Computed values

Calculations on FeS4Ta2 (#164) with r2SCAN+rVV10 yield a distance to the convex hull of 87 meV per atom, an E_coh of 5.88 eV/atom, an electronic density of states at the Fermi level N(E_F) of 0.30 per eV per atom, a γ_bare of 4.97 mJ/(mol K²), a mass per unit volume of 7.73 g/cm3 and a heat of formation with spin-orbit effects included of -1.031 eV/atom.
With PET-OMAD-S (machine-learned potential), we obtain for GePdTi (#62) a lowest zone-center optical phonon frequency (negative if imaginary) of 89.32 1/cm, a directionally averaged linear coefficient of thermal expansion (CTE) at 300 K of 10.21 ×10⁻⁶ K⁻¹, a Grüneisen coefficient at a temperature of 300 K of 1.882, an isobaric heat capacity C_p at T = 300 K of 70.86 J/(mol K) and a 298.15 K entropy of 91.23 J/(mol K).
Calculations on AuSn2 co-doped with Ag (1 of 8 Au sites) and Al (3 of 16 Sn sites) with r²SCAN (remark: it fails the test of stability) yield a relative volume of formation of 3.69 %, an enthalpy of formation of -0.1338 eV/atom and an energy above the convex hull of competing phases of 0.0755 eV/atom.
Calculations on Mo4Nb3Ti2 (#164) with r²SCAN yield a distance to the convex hull of 22 meV per atom, an E_coh of 5.78 eV/atom, an electronic density of states at the Fermi level N(E_F) of 1.05 per eV per atom, a γ_bare of 22.23 mJ/(mol K²) and a mass per unit volume of 8.51 g/cm3.
With r²SCAN, we obtain for Ag3Al4Zn (#31) a distance to the convex hull of 56 meV per atom, an E_coh of 3.04 eV/atom, an electronic density of states at the Fermi level N(E_F) of 0.24 per eV per atom, a γ_bare of 4.56 mJ/(mol K²) and a mass per unit volume of 6.37 g/cm3.
Calculations on Ba2O6RhZn (#225) with r²SCAN yield a Cv (T = 50 K) of 43 J/(mol K), a Cv (T = 100 K) of 106 J/(mol K), a Cv (T = 200 K) of 178 J/(mol K), a Cv (T = 298 K) of 209 J/(mol K), a Cv (T = 600 K) of 238 J/(mol K) and a Cv (T = 1000 K) of 245 J/(mol K).
Calculations on PtCu6Au5 (Immm) with r²SCAN yield a distance to the convex hull of 0.0 meV per atom, an E_coh of 3.93 eV/atom, an electronic density of states at the Fermi level N(E_F) of 0.24 per eV per atom, a γ_bare of 6.6 mJ/(mol K²), a mass per unit volume of 15.1 g/cm3 and a heat of formation with spin-orbit effects included of -0.098 eV/atom.
Calculations on AgMnPd4 (#47) with r²SCAN yield a distance to the convex hull of 37 meV per atom, an E_coh of 3.98 eV/atom, an electronic density of states at the Fermi level N(E_F) of 0.39 per eV per atom, a γ_bare of 5.58 mJ/(mol K²) and a mass per unit volume of 10.66 g/cm3.
Calculations on HfO7RuTa (#14) with PET-OMat, harmonic, on a structure that the potential relaxed and DFT didn't yield an upper-to-lower edge frequency ratio of the lowest phonon band gap (machine-learning potential, 1 if no gap) of 1, a ZPE (MLIP) of 67.4 meV per atom and a S_vib (298 K, MLIP) of 190 J/(mol K).
Calculations on amorphous Hf58Si29Ti13 oxide with r2SCAN+rVV10 (remark: a learned potential made the glass) yield a S_vib at T = 300 K of 2.19 k_B per atom and an E_ZPE of 79.2 meV per atom.
With r2SCAN+rVV10, we obtain for C18H20CuN4O6 (#2) a S_vib(50 K) of 64 J/(mol K), a S_vib(100 K) of 162 J/(mol K), a S_vib(200 K) of 338 J/(mol K), a S_vib(298 K) of 495 J/(mol K), a S_vib(600 K) of 911 J/(mol K) and a S_vib(1000 K) of 1348 J/(mol K).
Calculations on a (1 0 0)-oriented surface of RhSnSr (#129) (film thickness 6.7 Å) with PBEsol+DMFT yield a Sommerfeld parameter γ of 3.354 mJ/(mol K²).
Calculations on rock-salt BaO with r2SCAN, harmonic, at constant volume yield a C_v (r2SCAN, harmonic, T = 298 K) of 47.0 J/(mol K). In experiments on it, the heat capacity is 47.78 J/(mol K).
With PBEsol+DMFT, we obtain for CoNi2 (#12) a Sommerfeld parameter γ of 61.35 mJ/(mol K²).
Calculations on AsSe (#51) with r2SCAN+rVV10 yield a distance to the convex hull of 105 meV per atom, an E_coh of 2.89 eV/atom, an electronic density of states at the Fermi level N(E_F) of 0.10 per eV per atom, a γ_bare of 0.48 mJ/(mol K²) and a mass per unit volume of 4.34 g/cm3. In experiments on AsSe (monoclinic, P21/c), the density is 4.811 g/cm³.
Calculations on CoRhGaAl (F-43m) with r²SCAN yield a distance to the convex hull of 39 meV per atom, an E_coh of 4.79 eV/atom, an electronic density of states at the Fermi level N(E_F) of 0.24 per eV per atom, a γ_bare of 2.32 mJ/(mol K²) and a mass per unit volume of 8.50 g/cm3.
Calculations on C3N6Na4Sr (#229) with r2SCAN, harmonic yield a r2SCAN first phonon gap ω_top/ω_bottom (no gap = 1) of 1.11, a zero-point energy (r2SCAN) of 83.7 meV per atom and a r2SCAN phonon entropy S_ph(298 K) of 358 J/(mol K).
With r2SCAN+rVV10, we obtain for HKRb (#166) a distance to the convex hull of 66 meV per atom, an E_coh of 1.50 eV/atom, an electronic density of states at the Fermi level N(E_F) of 0.27 per eV per atom, a γ_bare of 1.95 mJ/(mol K²) and a mass per unit volume of 1.73 g/cm3.
With r²SCAN, we obtain for NbVRu (P4/nmm) a distance to the convex hull of 70 meV per atom, an E_coh of 6.05 eV/atom, an electronic density of states at the Fermi level N(E_F) of 0.72 per eV per atom, a γ_bare of 5.10 mJ/(mol K²) and a mass per unit volume of 9.02 g/cm3.
Calculations on brenkite (CCa2F2O3) with r²SCAN yield a Cv (T = 50 K) of 24.0 J/(mol K), a Cv (T = 100 K) of 70.4 J/(mol K), a Cv (T = 200 K) of 121.6 J/(mol K), a Cv (T = 298 K) of 144.8 J/(mol K), a Cv (T = 600 K) of 176.0 J/(mol K) and a Cv (T = 1000 K) of 188.8 J/(mol K).
Calculations on RhSn3Y (#107) with r²SCAN yield a distance to the convex hull of 171 meV per atom, an E_coh of 4.35 eV/atom, an electronic density of states at the Fermi level N(E_F) of 0.31 per eV per atom, a γ_bare of 3.65 mJ/(mol K²), a mass per unit volume of 7.48 g/cm3 and a heat of formation with spin-orbit effects included of -0.482 eV/atom.
Calculations on Al2CuTi (#99) with r²SCAN yield a lowest zone-center optical phonon frequency (negative if imaginary) of 159.8 1/cm, a directionally averaged linear coefficient of thermal expansion (CTE) at 300 K of 12.52 ×10⁻⁶ K⁻¹, a Grüneisen coefficient at a temperature of 300 K of 1.746, an isobaric heat capacity C_p at T = 300 K of 93.56 J/(mol K) and a 298.15 K entropy of 111.92 J/(mol K).
Calculations on L12 Co3Ta (+0.75% [001]/[110] shear strain) with PBEsol+DMFT yield a Sommerfeld parameter γ of 11.428 mJ/(mol K²).
With r²SCAN, we obtain for Ba12Ag5In (Immm) a distance to the convex hull of 13 meV per atom, an E_coh of 2.50 eV/atom, an electronic density of states at the Fermi level N(E_F) of 0.68 per eV per atom, a γ_bare of 28.8 mJ/(mol K²) and a mass per unit volume of 4.84 g/cm3.